compound; symmetry; method; polycrystalline longitudinal elastic wave velocity vl [km/s]; polycrystalline transverse sound velocity [km/s]; Debye temperature ΘD from the average sound velocity [K]
MgP3SbSn2Zn; P1; PBEsol; 4.653; 2.512; 283.6
intermetallic FeZn2; Cmcm; PBEsol; 4.923; 2.550; 365.2
cubic nickel diphosphide; -; PBEsol; 7.708; 4.499; 630.1
MgBe4CdTe6; P3; PBEsol; 4.063; 2.215; 249.6
calcium zinc silicide (CaZnSi); C2/m; PBEsol; 5.643; 3.342; 412.6
strontium iron tantalum oxide (Sr2FeTaO6); Fm-3m; SevenNet-l3i5 (machine-learned potential); 6.388; 3.568; 503.2